DFT-r2SCAN run on LiNiTe2 (R-3m) finished: basal-plane ρ_e-ph at 300 K = 43.12 micro-ohm cm, c-axis ρ_e-ph at 300 K = 61.84 micro-ohm cm, electron-phonon coupling constant λ = 0.742, mean free path of electrons at 300 K = 2.866 nm
DFT-r2SCAN run on FrMn5Se8 (francium manganese selenide) (#12) finished: saturation magnetisation μ_0M_s = 0.71 T, spin polarisation at the Fermi level = 100 %
DFT-HSE06 run on SrCr2F6 (strontium chromium fluoride) (#12) finished: maximum absolute local magnetic moment on Cr (atomic-sphere integration) = 3.10 μB
DFT-r2SCAN run on Nb-Co compound NbCo5 (#216) finished: CIELAB lightness L* = 79, a* value = 1, b* value = 0.00, CIELAB chroma = 1
r2SCAN+rVV10 run on BaSrPt (P3m1) finished: wavelength of the reflectance dip = 460 nm, reflectivity at the bottom of the spectral dip = 21 %
DFT (LDA) run on La2NiN2 (lanthanum nickel nitride) (#139) finished: lowest zone-center optical phonon frequency (negative if imaginary) = 113.1 cm^-1
r2SCAN+U run on Cs2NaNiF6 (cesium sodium nickel fluoride) (#12) finished: shortest Ni–F bond length = 1.79 Å, shortest Na–F bond length = 2.26 Å, shortest Cs–F bond length = 3.09 Å
DFT-r2SCAN run on Ta-W compound Ta6W (#148) finished: real part of the dielectric constant at a wavelength of 633 nm = -1.0, imaginary part of the dielectric constant at a wavelength of 633 nm = 11
MACE-MPA-0 (machine-learned potential) run on CaAgO2 (calcium silver oxide) (#12) (remark: doubtful) finished: θ_D from elastic constants = 308.1 K
DFT-r2SCAN run on Y2NiAs2 (yttrium nickel arsenide) (#194) finished: shortest Ni–As bond length = 2.36 Å, shortest Y–As bond length = 2.89 Å
CCSD(T) embedded in RPA+ run on zinc-blende SZn, migration of the Si interstitial, neutral charge state (remark: At the highest saddle the closed shell isn't the lowest electronic state; this method missed its lab check) finished: migration energy for three-dimensional diffusion = 0.77 eV
HSE06 + spin-orbit coupling run on Al0.3125Ga0.6875Sb–GaAs0.0625Sb0.9375 heterointerface, (110) orientation, at the in-plane lattice constant of InAs finished: CBO (GaAs0.0625Sb0.9375 relative to Al0.3125Ga0.6875Sb) = -0.331 eV, VBO (Al0.3125Ga0.6875Sb relative to GaAs0.0625Sb0.9375) = -0.0842 eV, calculated bandgap of Al0.3125Ga0.6875Sb = 0.959 eV, calculated bandgap of GaAs0.0625Sb0.9375 = 0.544 eV
r2SCAN with HSE06 band edges run on Al7BN8 (#8), Cr dopant on an Al site (CrAl), site 4b at 0.34 0.24 0.17 finished: 0–0 transition energy for hole capture starting from charge state 0 = 2.59 eV, mean energy of the phonons coupled to hole capture by a centre of charge 0 = 77 meV, free-to-bound emission peak (radiative hole capture, initial q = 0) = 1.74 eV
r2SCAN+rVV10 run on WMo2O8 (tungsten molybdenum oxide) (#164) finished: calculated electronic band gap = 0.00 eV
DFT-r2SCAN run on ZnTe (F-43m), N on Te's site next to a vacancy of Te (remark: N_Te–v_Te can rearrange into a lower defect) finished: metastable (+/0) defect level above the top of the valence band = 1.48 eV
r2SCAN+rVV10 run on Nb3S4 (10-10) [P63/m]/Si2N2O (110) [Cmc21] stack finished: shortest interatomic distance across the interface = 2.03 Å, interface dipole potential step ΔV = -1.52 eV
DFT-PBEsol run on GaO4P (#82) finished: bulk modulus K = 25 GPa
DFT-r2SCAN run on K2Li2ZrS4 (potassium lithium zirconium sulfide) (#12) finished: effective mass of electrons along the crystallographic b axis = 0.30 m_e, electron effective mass along c = 0.75 m_e
EAM (force field) run on Ta-Cu compound Ta4Cu3 (#191) finished: shear modulus (VRH average) = 25.73 GPa, Young's modulus E in the Hill approximation = 72.18 GPa, c11 = 209.8 GPa, c12 = 106.8 GPa, c13 = 61.37 GPa, c33 = 230.8 GPa
DFT-r2SCAN run on O6TeW (#148) finished: magnitude of the O quadrupole coupling constant = 7.32 MHz, highest NQR transition frequency for O = 2.19 MHz
DFT-r2SCAN run on La-Rh-Sn compound LaRhSn2 (#63), (001) surface, terminated by a half-occupied layer of LaSn2, with Sn beneath finished: specific surface energy = 1.23 J/m²
DFT-r2SCAN run on Y-Sc-Al compound YSc4Al5 (#123), neutral Al vacancy (VAl), site 2h at 0.5 0.5 0.11, Al-rich finished: formation energy of the unrelaxed defect = 1.53 eV, total magnetic moment change ΔM = 0.0 μB
r2SCAN+U+rVV10 run on CuAsF5 (C2/c) finished: calculated electronic band gap = 3.02 eV
DFT-PBEsol run on AuGaTe2 (gold gallium telluride) (#122) finished: lowest zone-center optical phonon frequency (negative if imaginary) = 25.13 cm^-1
DFT-r2SCAN run on O9Rh2Se3 (#176) finished: EFG tensor eigenvalue V_zz for Rh = 0.71 ×10²¹ V/m², electric field gradient asymmetry η at the rhodium nucleus = 0.00, EFG tensor eigenvalue V_zz for Se = -35.8 ×10²¹ V/m², electric field gradient asymmetry η at the selenium nucleus = 0.07
r2SCAN+rVV10 run on UO2(H2PO2)2·H2O (P21/c) finished: m_h at 5° to the (001) plane normal = 3.3 m_e, hole effective mass along the b axis = 5.3 m_e, hole band mass in a direction inclined at 5° to [100] = 6.0 m_e
DFT-r2SCAN run on BLuO3 (#144) finished: bulk modulus K = 168 GPa
phonons alone in r2SCAN, at 300 K run on BBe16C7 (#225), spin-orbit: if heavy finished: resistivity due to electron-phonon scattering at 300 K = 13.41 micro-ohm cm, electronic mean free path ℓ at T = 300 K from r²SCAN, with any spin–orbit coupling correction included = 20.5 nm
DFT-r2SCAN run on W-Ru-Al compound WRu3Al2 (#123), +1% biaxial strain in the (100) plane finished: volume per atom = 14.0 Å³ per atom
DFT-PBEsol run on Cs2MgI2Cl2 (I4/mmm) finished: c44 = 3.06 GPa, maximum zone-centre phonon frequency ω_max of the modelled cell = 222.9 cm^-1, enthalpy of mixing ΔH_mix from the I4/mmm end members Cs2MgCl4 and Cs2MgI4 = -11.81 meV per atom, Poisson's ratio (Voigt–Reuss–Hill average) = 0.304, v_L (polycrystal) = 2.540 km s⁻¹, transverse wave speed c_T in a polycrystalline solid = 1.347 km s⁻¹
DFT-HSE06 run on CaPt3B (calcium platinum boride) (#99) finished: lowest zone-center optical phonon frequency (negative if imaginary) = 91.59 cm^-1
HSE06 with spin-orbit coupling where it matters, at 300 K run on As3In5Se3 (#25) finished: electron density-of-states effective mass (HSE06) = 0.09 m_e